First-principles data

I on Bi's site in Sr4BiI5 (C2/m) (in the growth that favours it most) was studied in r²SCAN+rVV10 with HSE06 band edges (remark: further charges may be stable), where its E_form at the VBM (q = +2) equals -2.09 eV.
RbPtTeO6 (#149) was studied in r2SCAN meta-GGA, where its cell volume per atom equals 16.8 A^3/atom.